{"compound": "monoclinic W3Te2S4", "space_group": "Cm, No. 8", "method": "r2SCAN+D4", "crystallographic density Dx [g/cm^3]": 8.30, "energy above the lowest-energy combination of other phases [meV per atom]": 50}